First-principles data

Calculations on TaCo2Al5 in #10 with r²SCAN+rVV10 yield a unit cell volume (Z = 1) of 111.2 Å³.